Computed values

Calculations on ZrTiAg (space group P4/nmm, no. 129) with MS-B86bl yield a volume of the conventional unit cell (Z = 2) of 114.9 Å³.
Calculations on Ti4Cr2Zn3C3 (space group C2/c) with r²SCAN yield a cell volume V of 608.6 Å³ and a number of atoms in the cell of 48.
With PBEsol, we obtain for Cu3Ti-type Cu3Sn a cell volume of 110.8 Å³, a number of atoms in the cell of 8 and a volume per atom of 13.85 Å³.
Calculations on Y2Ag2Mg3 (space group C2/m, no. 12) with SG4 yield a cell volume of 318.6 Å³, a number of atoms in the cell of 14 and a volume per atom of 22.76 Å³.
Calculations on Zr2TaN3 (space group Immm, no. 71) with HSE06 yield a unit cell volume (12 atoms) of 136.3 Å³.
With PBEsol, we obtain for MgZn3S3Te (space group P3m1) a unit-cell volume of 176.6 Å³, a number of formula units Z of 1 and a volume per atom of 22.08 Å³.
With LDA, we obtain for Au2InSn (space group P-6m2, no. 187) a cell volume V (4 atoms) of 86.05 Å³.
With r²SCAN, we obtain for Sr3Ti2Ge3O11 (space group Cmmm) a volume of the conventional unit cell of 508.4 Å³, a number of atoms in the cell of 38 and a volume per atom of 13.38 Å³.
Calculations on MoHg2P2S2 (space group P3m1) with r²SCAN+rVV10 yield a cell volume V (7 atoms) of 146.4 Å³.
Calculations on Pb2ZnTe3 (space group I4/mmm, no. 139) with MACE-MPA-0 (machine-learned potential) yield a unit cell volume (12 atoms) of 390.0 Å³.
Calculations on Cs4SnTe3Se (space group Pnma, no. 62) with r²SCAN yield a volume of the conventional unit cell of 1850 Å³ and a number of atoms in the cell of 36.
With HSE06, we obtain for In3Ga2P2As3 (space group Cm, no. 8) a volume of the unit cell of 504.9 Å³ and a number of formula units Z of 2.
With r²SCAN, we obtain for LaNi2BiAs (space group P4/nmm, no. 129) a conventional cell volume of 195.6 Å³, a number of formula units Z of 2 and a volume per atom of 19.56 Å³.
With r²SCAN+D4, we obtain for Bi2GeSe4 (space group R-3m, no. 166) a volume of the conventional unit cell (hexagonal axes, Z = 3) of 575.8 Å³.
Calculations on HfSc2Cu3Al6 (space group C2/m, no. 12) with r²SCAN yield a volume of the conventional unit cell (24 atoms) of 384.3 Å³.
Calculations on Sr2AgMg (space group Amm2, no. 38) with HSE06 yield a conventional cell volume of 291.2 Å³, a number of atoms in the cell of 8 and a volume per atom of 36.40 Å³.
With r²SCAN, we obtain for Ti2Ta (space group P6/mmm, no. 191) a unit cell volume of 52.19 Å³ and a number of atoms in the cell of 3.
Calculations on Au2CdSiS2Se2 (space group Fmm2, no. 42) with HSE06 yield a conventional cell volume (32 atoms) of 752.2 Å³.
Calculations on Na3PmCl6 (space group R3, no. 146) with r²SCAN+rVV10 yield a unit cell volume (hexagonal axes) of 783.3 Å³, a number of atoms in the cell of 30 and a volume per atom of 26.11 Å³.
With r²SCAN+D4, we obtain for gallium sesquiselenide (space group P21/m, no. 11) a cell volume of 269.2 Å³, a number of atoms in the cell of 10 and a volume per atom of 26.92 Å³.
Calculations on Eu(OH)2·H2O (space group Pmc21, no. 26) with r²SCAN yield a cell volume V (Z = 2) of 148.0 Å³ and a volume per atom of 9.250 Å³.
With rev-vdW-DF2, we obtain for ZrTiSi (space group P-62m, no. 189) a cell volume V (9 atoms) of 157.7 Å³.
Calculations on KNa2ZnH5 (space group Immm, no. 71) with PET-OMat-S (machine-learned potential) yield a cell volume V (18 atoms) of 238.6 Å³.
With r²SCAN+SOC, we obtain for LaAu2ZnAl (space group I-4m2, no. 119) a cell volume (10 atoms) of 208.3 Å³.